Simulation summary

At the DFT (LDA) level, tetragonal NbAu₃ [P4/mmm] shows a formation energy per atom of -0.15 eV per atom.
At the DFT-r2SCAN level, monoclinic Ca₂MgPd₂ [C2/c] shows a modulus of elasticity in shear of 23.4 GPa, a Young modulus of 61.6 GPa, a Poisson's ratio (μ) of 0.32, a density of 4.62 g cm⁻³, a K of 55.4 GPa and a universal anisotropy index A^U of 0.14.
At the r2SCAN+U level, CsNiP3O9 [R3] shows an atomic volume of 16.1 Å³ per atom.
According to DFT-r2SCAN, monoclinic Rb₃Mg₂PaO₆ [C2/m] has a formation energy per atom of -2.62 eV per atom.
According to DFT-r2SCAN, monoclinic FeAsSe [P2₁] has a formation energy per atom of -0.22 eV per atom.
At the r2SCAN+U and HSE06 level, rhombohedral ZnMnSn₂O₆ [R3] shows a C11 of 298 GPa, a C12 of 150 GPa, a C13 of 97.9 GPa, a C33 of 209 GPa, a C44 of 35.2 GPa and a C14 of 14.8 GPa.
At the r2SCAN+U level, perovskite KNiF3 [Pm-3m] shows an electron effective mass m* of 2.60 m₀.
According to r2SCAN+U, tetragonal Rb₂MnF₅ [P4/mmm] has a formation energy per atom of -3.00 eV per atom.
According to r2SCAN+rVV10 shifted to the HSE06 gap, triclinic C₁₃H₉BrN₂ [P1̄] has a theoretical offset of the absorption onset above the band gap of 0.00 eV, a direct absorption onset at α = 10 μm⁻¹ of 2.38 eV, an α_direct at λ = 589 nm of 0.00 per μm and a theoretical maximum power conversion efficiency of a 0.5 μm thick solar cell from direct absorption of 16.2 %.
At the r2SCAN+rVV10 with HSE06 band edges level, a N vacancy in hexagonal Ba₃Sr₃Sb₂N₂ [P6₃/mmc] (remark: further charges may be stable) shows an emission bandwidth at room temperature for hole capture by a center of charge +1 of 0.26 eV.
According to DFT-r2SCAN, monoclinic Li₄AgAu₃S₄ [C2/m] (remark: doubtful) has an electron effective mass m* of 0.51 m₀.
At the r2SCAN+rVV10 level, tetragonal LiZn₂InTe₄ [I4̄2m] shows an effective mass of electrons in the (001) plane of 0.17 m₀ and an electron effective mass along c of 0.20 m₀.
At the G0W0 with the Bethe-Salpeter equation (from r2SCAN) level, fluorite CdF2 [Fm-3m] shows a lowest direct excitonic transition energy from G₀W₀ and the Bethe–Salpeter equation of 6.45 eV and a theoretical electron–hole binding energy counted in the optical gap E_opt of 0.75 eV.
At the r2SCAN+rVV10 level, trigonal Ge₃TeSe₂ [P3m1] (T = 300 K) shows a median group speed of heat-carrying modes in the direction of best heat conduction of 1.3 km/s and a median τ of heat-carrying phonons along the κ_max direction of 4.5 ps.
According to DFT-r2SCAN, tetragonal Sc₄RuCu [P4/mmm] has a g(EF) of 0.58 per eV per atom.
At the r2SCAN+rVV10 shifted to the HSE06 gap level, triclinic C₁₅H₁₄Br₂O₄ [P1̄] shows a direct absorption onset at α = 1 μm⁻¹ of 3.43 eV, a theoretical offset of the absorption onset above the band gap of 0.04 eV, a direct absorption onset at α = 10 μm⁻¹ of 3.43 eV, an α_direct at λ = 589 nm of 0.00 per μm and a theoretical maximum power conversion efficiency of a 0.5 μm thick solar cell from direct absorption of 1.5 %.